Computed values

CaLaAu₂Sb₂ (space group P6₃/mmc) | r²SCAN+rVV10 | colour CIELAB (L*) 68 | colour CIELAB (a*) 2 | colour CIELAB (b*) -10 | colour CIELAB (C*) 10
Ti4Ni2O (space group Fd-3m) | r2SCAN | colour CIELAB (L*) 76 | colour CIELAB (a*) -1 | colour CIELAB (b*) -4 | colour CIELAB (C*) 4